r²SCAN+rVV10 gives monoclinic NaTl3Pu2Se6 in C2/m, monoclinic an E_above_hull of 7 meV/atom, a cohesive energy Ec of 3.83 eV per atom, a density ρ of 7.68 g cm⁻³ and a ΔHf (incl. SOC) of -1.154 eV per atom.
r²SCAN+rVV10 gives Tl3Y2NpTe6 in C2/m an E_above_hull of 2 meV/atom, a cohesive energy Ec of 4.14 eV per atom, a density ρ of 7.16 g cm⁻³ and a ΔHf (incl. SOC) of -1.111 eV per atom.
r2SCAN meta-GGA predicts that monoclinic Cs3Ca(AsO4)2 in C2/m, monoclinic has an E_above_hull of 56 meV/atom, a cohesive energy Ec of 4.25 eV per atom and a density ρ of 4.50 g cm⁻³.
r²SCAN+rVV10 gives CsPrTiS4 in P21/m (remark: 4f levels left out) an E_above_hull of 11 meV/atom and a density ρ of 3.68 g cm⁻³.
r2SCAN meta-GGA gives K3TlPd3O8 in C2/m an E_above_hull of 63 meV/atom, a cohesive energy Ec of 3.58 eV per atom, a density ρ of 5.72 g cm⁻³ and a ΔHf (incl. SOC) of -0.928 eV per atom.
r2SCAN meta-GGA gives orthorhombic GdCdTiSbO7 in Imma, orthorhombic an E_above_hull of 0.0 meV/atom, a cohesive energy Ec of 5.52 eV per atom, a density ρ of 6.80 g cm⁻³ and a ΔHf (incl. SOC) of -2.591 eV per atom.
r2SCAN meta-GGA predicts that orthorhombic RbSnO(AsO4) in Pna21, orthorhombic has an E_above_hull of 0.0 meV/atom, a cohesive energy Ec of 4.41 eV per atom, a density ρ of 4.68 g cm⁻³ and a ΔHf (incl. SOC) of -1.774 eV per atom.
r²SCAN+rVV10 gives orthorhombic RbNa2As in Pmmn, orthorhombic an E_above_hull of 13 meV/atom, a cohesive energy Ec of 2.04 eV per atom and a density ρ of 2.76 g cm⁻³.